Y2ScIn (P4/mmm, no. 123) by DFT (r2SCAN) => worst-axis ρ_0λ 25.8 ×10⁻¹⁶ Ω m², degree of transport spin polarisation 25 %
ZrMo5 (C2/m, no. 12) by DFT (r2SCAN) => worst-axis ρ_0λ 11.8 ×10⁻¹⁶ Ω m²
ZnGaAl2 (P63/mmc, no. 194) by DFT (r2SCAN) => worst-axis ρ_0λ 7.71 ×10⁻¹⁶ Ω m²
K3CaIr2O9 (P63/mmc, no. 194) by DFT (r2SCAN) => worst-axis ρ_0λ 455 ×10⁻¹⁶ Ω m²
Ta4InC2S (P-6m2) by DFT (r2SCAN) => worst-axis ρ_0λ 42.1 ×10⁻¹⁶ Ω m²
Ti5NbFe4 (P4/mmm) by DFT (r2SCAN) => worst-axis ρ_0λ 39.5 ×10⁻¹⁶ Ω m²
Pd7Al3 (C2/m) by DFT (r2SCAN) => worst-axis ρ_0λ 24.4 ×10⁻¹⁶ Ω m²
ScNi6Si6 (P6/mmm, no. 191) by DFT (r2SCAN) => worst-axis ρ_0λ 24.0 ×10⁻¹⁶ Ω m²
Sr2MgPt3Zn4 (P-4m2, no. 115) by DFT (r2SCAN) => worst-axis ρ_0λ 20.3 ×10⁻¹⁶ Ω m²
Zr8CN2 (C2/m) by DFT (r2SCAN) => worst-axis ρ_0λ 34.9 ×10⁻¹⁶ Ω m²
LuNiBC (P4/nmm, no. 129) by DFT (r2SCAN) => worst-axis ρ_0λ 26.0 ×10⁻¹⁶ Ω m²
PuRu2SiC (Cmcm) by DFT (r2SCAN) => worst-axis ρ_0λ 25.4 ×10⁻¹⁶ Ω m²
UScTc2 (P4/mmm, no. 123) by DFT (r2SCAN) => worst-axis ρ_0λ 11.7 ×10⁻¹⁶ Ω m², degree of transport spin polarisation -6 %
Zr2Co2Al (P4/mbm, no. 127) by DFT (r2SCAN) => worst-axis ρ_0λ 19.4 ×10⁻¹⁶ Ω m²
Sc8Hf2Zr (C2/m) by DFT (r2SCAN) => worst-axis ρ_0λ 39.9 ×10⁻¹⁶ Ω m²
HfNbS4 (C2/m, no. 12) by r2SCAN+rVV10 => worst-axis ρ_0λ 178 ×10⁻¹⁶ Ω m²
Y2RhIn3 (Pmm2, no. 25) by DFT (r2SCAN) => worst-axis ρ_0λ 45.1 ×10⁻¹⁶ Ω m²
La6SnGe2Te3 (C2/m, no. 12) by r2SCAN+rVV10 => worst-axis ρ_0λ 196 ×10⁻¹⁶ Ω m²
Ba3Pd4Bi4 (Pmmm, no. 47) by r2SCAN+rVV10 => worst-axis ρ_0λ 31.8 ×10⁻¹⁶ Ω m²
Mg3Pt2Ag (Cmmm, no. 65) by DFT (r2SCAN) => worst-axis ρ_0λ 18.1 ×10⁻¹⁶ Ω m²
Y3Ni4Al2 (C2/m) by DFT (r2SCAN) => worst-axis ρ_0λ 27.3 ×10⁻¹⁶ Ω m²
Ba2Zn2Al (C2/m, no. 12) by DFT (r2SCAN) => worst-axis ρ_0λ 53.8 ×10⁻¹⁶ Ω m²
MoCrIr6 (P-6m2) by DFT (r2SCAN) => worst-axis ρ_0λ 10.6 ×10⁻¹⁶ Ω m², degree of transport spin polarisation 19 %
HoAl3 (R-3m, no. 166) by DFT (r2SCAN) => worst-axis ρ_0λ 23.0 ×10⁻¹⁶ Ω m²
TaNiRuRh (Pmmm, no. 47) by DFT (r2SCAN) => worst-axis ρ_0λ 13.0 ×10⁻¹⁶ Ω m², degree of transport spin polarisation -3 %
BaPt5Ga3 (Cmcm, no. 63) by DFT (r2SCAN) => worst-axis ρ_0λ 29.2 ×10⁻¹⁶ Ω m²
MnRh6Al5 (Cmmm, no. 65) by DFT (r2SCAN) => worst-axis ρ_0λ 28.9 ×10⁻¹⁶ Ω m², degree of transport spin polarisation 15 %
Sc3Mg3Pd2Au (P-62m) by DFT (r2SCAN) => worst-axis ρ_0λ 29.6 ×10⁻¹⁶ Ω m²
Sc8CP3Te4 (R-3m, no. 166) by DFT (r2SCAN) => worst-axis ρ_0λ 63.3 ×10⁻¹⁶ Ω m²
MoRuRhIr (Pmmm, no. 47) by DFT (r2SCAN) => worst-axis ρ_0λ 9.24 ×10⁻¹⁶ Ω m²
Ni5GaAl2 (Cmmm) by DFT (r2SCAN) => worst-axis ρ_0λ 16.9 ×10⁻¹⁶ Ω m²
Y5Zn2In (I4/mcm, no. 140) by DFT (r2SCAN) => worst-axis ρ_0λ 35.1 ×10⁻¹⁶ Ω m², degree of transport spin polarisation -17 %